First-principles data

Task: estimate the PET-OMAD-S (machine-learned potential) result for RbKAuSb in P21/m.
Answer: cell volume V 275.4 Å³ and number of formula units Z 2

Q: What does r²SCAN+U give for V2FeAgO7 in P-1?
A: The volume of the conventional unit cell (Z = 2) is 283.6 Å³.

Task: estimate the r²SCAN result for Ti7VC4 in R3m.
Answer: unit cell volume (hexagonal axes, 36 atoms) 469.5 Å³ and volume per atom 13.04 Å³

Task: estimate the LDA result for L12 PdAu3.
Answer: unit cell volume (4 atoms) 63.57 Å³

Q: What does PBEsol give for InScN2 in R-3m?
A: The unit cell volume (hexagonal axes) is 286.9 Å³ and the number of formula units Z is 6.

Q: What does r²SCAN give for H3O5LiS in Pna21?
A: The volume of the conventional unit cell is 395.2 Å³ and the number of atoms in the cell is 40.

Task: estimate the HSE06 result for SnZnPdSc in F-43m.
Answer: volume of the unit cell 286.2 Å³, number of formula units Z 4 and volume per atom 17.89 Å³

Q: What does r²SCAN give for InPtLi2 in F-43m?
A: The unit-cell volume is 253.6 Å³ and the number of atoms in the cell is 16.

Q: What does r²SCAN+rVV10 give for In3ScS6 in P3m1?
A: The unit cell volume (Z = 4) is 935.2 Å³ and the volume per atom is 23.38 Å³.

Task: estimate the r²SCAN+U result for NiFeF5 in C2.
Answer: unit cell volume 322.0 Å³ and number of formula units Z 4

Task: estimate the optB88-vdW result for Bi3Al4Ni8Sb in Cm.
Answer: volume of the unit cell 516.1 Å³ and number of atoms in the cell 32

Task: estimate the GFN1-xTB (tight binding) result for ordered Ga0.2Al0.8P in Imm2.
Answer: volume of the unit cell (20 atoms) 432.4 Å³ and volume per atom 21.62 Å³

Q: What does r²SCAN give for Ir2TiBa3O9 in P63/mmc?
A: The conventional cell volume (Z = 2) is 402.0 Å³ and the volume per atom is 13.40 Å³.

Task: estimate the LAK result for Mg2ScNbO6 in Fm-3m.
Answer: volume of the conventional unit cell (40 atoms) 519.2 Å³

Task: estimate the r²SCAN+U result for W2NiO6 in P42/mnm.
Answer: volume of the conventional unit cell 199.1 Å³ and number of atoms in the cell 18

Task: estimate the PBEsol result for PdRh4Mg5 in P4/mmm.
Answer: volume of the conventional unit cell (Z = 1) 148.1 Å³

Task: estimate the r²SCANh result for Ca2YH7 in P-3m1.
Answer: unit-cell volume 118.1 Å³ and number of atoms in the cell 10

Q: What does r²SCAN-L give for CdPt3 in Cmmm?
A: The cell volume (8 atoms) is 131.7 Å³.

Q: What does r²SCAN give for RuPI in P213?
A: The volume of the unit cell is 228.4 Å³, the number of formula units Z is 4 and the volume per atom is 19.03 Å³.

Task: estimate the PBE result for AgSbTe2 in Fd-3m.
Answer: cell volume (64 atoms) 1832 Å³ and volume per atom 28.63 Å³

Q: What does r²SCAN give for Mo3V3Ge2Si in P-62m?
A: The volume of the unit cell (9 atoms) is 129.5 Å³ and the volume per atom is 14.39 Å³.

Task: estimate the r²SCAN result for SrIn in Fdd2.
Answer: unit cell volume (64 atoms) 2202 Å³

Task: estimate the MACE-MPA-0 (machine-learned potential) result for ScBS3 in R-3c.
Answer: volume of the unit cell (hexagonal axes) 578.1 Å³ and number of formula units Z 6

Q: What does r²SCAN give for In3ZnSr2 in Cm?
A: The volume of the unit cell is 337.1 Å³ and the number of atoms in the cell is 12.